{"formula": "Y₄BiP₂", "sg": "Cmcm, no. 63", "xc": "r²SCAN+rVV10", "C44 [GPa]": 34.9, "C55 [GPa]": 45.6, "C66 [GPa]": 64.1}
{"formula": "Ca₄Po₃Te", "sg": "Pm3̄m, no. 221", "case": "+3.6% biaxial strain in the (001) plane", "xc": "AK13", "average electronic part of the relative permittivity": 5.835, "static refractive index n(0) averaged over directions": 2.416}
{"formula": "RbHS", "sg": "Cmcm, no. 63", "case": "at 3 GPa, started as Ama2", "xc": "GGA-PBEsol", "low-frequency dielectric constant": 6.2}
{"formula": "Hf₃Rh", "sg": "Cmcm, no. 63", "xc": "HSE", "θD^el [K]": 202.2}
{"formula": "Ag₃Tc₄O₁₆", "sg": "P4̄, no. 81", "xc": "r²SCAN", "remark": "the magnetic order is undecided", "total magnetic moment per atom [μ_B/atom]": 0.04}
{"formula": "ordered Hf₀.₅Ti₀.₅O₂", "sg": "C2, no. 5", "case": "(112̄)-oriented surface", "xc": "r²SCAN", "γ_surf [J m⁻²]": 0.88}
{"formula": "Ti₄CuAg", "sg": "Cmmm, no. 65", "xc": "GGA-PBEsol", "wavenumber of the lowest-lying optical phonon at the Brillouin zone centre (negative if imaginary) [cm⁻¹]": 105.5}
{"formula": "Sc₂Se₃", "sg": "Pnma, no. 62", "case": "+4.5% biaxial strain in the (001) plane, other dimensions held", "xc": "GGA-PBEsol", "wavenumber of the lowest-lying optical phonon at the Brillouin zone centre (negative if imaginary) [cm⁻¹]": 48.60}
{"formula": "RbTl2Ni2F7", "sg": "I4/mmm", "xc": "r²SCAN+U", "average electron effective mass [m₀]": 1.10}
{"formula": "LuCo₀.₅Ni₀.₅O₃", "sg": "Pnma, no. 62", "case": "disordered solid solution", "xc": "r²SCAN+U", "cell volume per atom [Å³ per atom]": 10.2}
{"formula": "Zr₂V₃Ru", "sg": "R3̄m, no. 166", "xc": "r²SCAN", "total magnetic moment per atom [μ_B/atom]": 0.01}
{"formula": "C₁₆H₁₅BrN₂O₂", "sg": "P2₁, no. 4", "xc": "r²SCAN+rVV10", "E_above_hull [meV atom⁻¹]": 285, "cohesive energy of the solid [eV per atom]": 4.94, "density [g/cm^3]": 1.70}
{"formula": "MnFeCo₂", "sg": "P4/mmm, no. 123", "xc": "r²SCAN", "cell volume per atom [Å³ per atom]": 11.5}
{"formula": "PdCu₅Au₆", "sg": "Cmmm, no. 65", "xc": "r²SCAN", "DOS(EF) [per eV per atom]": 0.29}
{"formula": "Lu₁.₅In₀.₅O₃", "sg": "Ia3̄, no. 206", "case": "disordered solid solution", "xc": "HSE", "calculated band gap Eg [eV]": 4.42}
{"formula": "melt-quenched amorphous Hf₀.₆₂Si₀.₃₈O₁.₂₉N₀.₄₈", "xc": "r²SCAN with HSE06's shift", "remark": "a learned potential made the glass", "calculated Tauc-plot optical bandgap [eV]": 4.190, "refractive index at a wavelength of 633 nm": 2.059}
{"formula": "Cr₂RhPt", "sg": "Pmm2, no. 25", "xc": "r²SCAN", "mean Bader charge on chromium atoms [e]": 0.89, "mean Bader charge on rhodium atoms [e]": -0.72, "mean Bader charge on platinum atoms [e]": -1.06}
{"formula": "AgCuF₄", "sg": "I4/mcm, no. 140", "xc": "r²SCAN+U", "Vzz at the F nucleus [×10²¹ V/m²]": -9.73, "asymmetry parameter η of the F EFG tensor": 0.79}
{"formula": "C20H14N2", "sg": "P-1", "xc": "r²SCAN+rVV10", "Vzz at the N nucleus [×10²¹ V/m²]": -9.38, "asymmetry parameter η of the N EFG tensor": 0.31, "absolute value of eQV_zz/h at the nitrogen nucleus [MHz]": 4.64, "highest NQR transition frequency for N [MHz]": 3.83}
{"formula": "BaCaMgAsP", "sg": "Cmc2₁, no. 36", "xc": "HSE06 with spin–orbit coupling", "600 K conductivity-to-relaxation-time ratio (undoped) [×10¹⁸ per Ω m s]": 1.4e-05, "900 K conductivity-to-relaxation-time ratio (undoped) [×10¹⁸ per Ω m s]": 0.0017}
{"formula": "K₄AsBr", "sg": "I4₁/amd, no. 141", "xc": "r²SCAN+rVV10 shifted to the HSE06 gap", "n⊥c (λ = 589 nm)": 2.65, "refractive index nc at 589 nm": 2.26}
{"formula": "NaReCl₆", "sg": "R3̄, no. 148", "xc": "GGA-PBEsol", "remark": "doubtful: the average over energy may be far from the value at the Fermi level itself, and can even change the other way", "electronic DOS in a window of about ±0.2 eV centered on the Fermi energy [states/eV per atom]": 0.611}
{"formula": "ordered ZnSiAs₁.₅Sb₀.₅", "sg": "C2, no. 5", "xc": "r²SCAN", "θD^el [K]": 353.9}
{"formula": "InAl₃P₃Bi", "sg": "P3m1, no. 156", "xc": "HSE", "calculated band gap Eg [eV]": 0.33}
{"formula": "BaMgZn₂Ga₂", "sg": "P3̄m1, no. 164", "xc": "GGA-PBEsol", "electronic DOS in a window of about ±0.2 eV centered on the Fermi energy [states/eV per atom]": 0.432, "arithmetic mean of the Voigt and Reuss shear moduli [GPa]": 33.16, "E_VRH [GPa]": 82.10, "elastic stiffness c11 [GPa]": 111.3, "elastic stiffness c12 [GPa]": 32.98, "elastic stiffness c13 [GPa]": 25.97}
{"formula": "AuSc3O6", "sg": "P-1", "case": "(100) surface, ending in O over Sc, from the bulk band edges", "xc": "HSE", "surface ionization potential (IP) [eV]": 6.55}
{"formula": "Ag₅BiS₅", "sg": "C2/m, no. 12", "xc": "r²SCAN", "C44 [GPa]": 14.2, "C55 [GPa]": 18.8, "C66 [GPa]": 15.3, "C15 [GPa]": 0.8, "C25 [GPa]": 4.6, "C35 [GPa]": 11.5}
{"formula": "Ni₃Al₇", "sg": "Im3̄m, no. 229", "case": "(100)-oriented surface, NiAl₄ termination above Ni₄Al₄", "xc": "r²SCAN", "vacuum work function [eV]": 4.07}
{"formula": "TaOsB", "sg": "Pnma, no. 62", "case": "(111)-oriented surface", "xc": "r²SCAN", "vacuum work function [eV]": 4.53}
{"formula": "BiTeSe₃", "sg": "P2₁/m, no. 11", "xc": "r²SCAN+rVV10", "density of states at the Fermi energy including spin-orbit interaction [per eV per atom]": 0.33}
{"formula": "Chevrel phase CaMo₆S₈", "case": "neutral Vac_{S} defect, site 6c at 0 0 0.24, S-rich", "xc": "r²SCAN", "E_f (unrelaxed) [eV]": 3.27, "change in total magnetic moment [μB]": 0.0}
{"formula": "Cm₂O₂(CN₂)", "sg": "P3̄m1, no. 164", "xc": "r²SCAN", "electron mass m* in the basal (ab) plane [m₀]": 1.6, "me*[001] [m₀]": 2.2}